double perovskite Ca₃WO₆, Cl on the O site (Cl_O), atomic position 4e: 0.26, 0.73, 0.43
functional: r2SCAN with HSE06 band edges
remark: further charges may be stable
unpaired electron number in the q = +1 state: 0.00
unpaired electron number in the q = 0 state: 1

InAs, Fe interstitial (Feᵢ)
functional: r2SCAN+rVV10 with HSE06 band edges
remark: further charges may be stable
unpaired electron number in the q = +2 state: 4
unpaired electron number in the q = +1 state: 3